Calculated properties

Task: estimate the r²SCAN+U result for BaCaCoO$_{4}$ (P2$_{1}$/m, no. 11).
Answer: hole effective mass m$_{h}$* at 5° from [001] 23 mₑ, m$_{h}$* along b 26 mₑ and effective mass of holes at 5° to the bc-plane normal 33 mₑ

Task: estimate the r2SCAN result for the (110) surface of Pd2PtCuHg2 (P4mm).
Answer: work function φ 4.75 eV

Q: What does PBEsol give for Cs$_{2}$SrPbCl$_{6}$ (Fm-3m, no. 225)?
A: The ΔH$_{f}$ is -1.93 eV per atom.

Task: estimate the mBJ result for InBiNb$_{2}$O$_{8}$ (I-4, no. 82).
Answer: electron band mass 1.49 mₑ

Task: estimate the r²SCAN with spin–orbit coupling result for valence-band holes in CuSn$_{2}$As$_{3}$ (Cc, no. 9) (remark: The undoped crystal's own electrons and holes change the coefficient by 10 μV/K or more up to 10¹⁹ per cm³ at 300 K, up to 10²⁰ at 600 K and up to 10²⁰ at 900 K, and the second set's often at heavier doping and lower temperature too. Those values, of which some even have their sign reversed, hang on the overlap, and on giving electrons and holes the same relaxation time. r2SCAN can close a real gap).
Answer: maximum power factor divided by relaxation time at 300 K 7.7 ×10¹⁰ W/(m K² s), maximum power factor divided by relaxation time at 600 K 26 ×10¹⁰ W/(m K² s) and maximum power factor divided by relaxation time at 900 K 44 ×10¹⁰ W/(m K² s)

Task: estimate the r²SCAN+rVV10 result for MnCu$_{5}$ (Cmmm, no. 65).
Answer: ΔH$_{f}$ -0.01 eV per atom

Q: What does r²SCAN+rVV10 give for RbMgPdCl6 (C2)?
A: The hole effective density of states (Nv) at 300 K is 4.6e+20 cm⁻³, the VB1–VB2 splitting in the spin channel of the VBM is 0.99 eV and the ΔE to VB top of opposite spin is 0.97 eV.

Q: What does SCAN give for CsRbNaAlH$_{6}$ (F-43m, no. 216) (+1% (001) biaxial strain)?
A: The calculated direct band gap is 3.111 eV.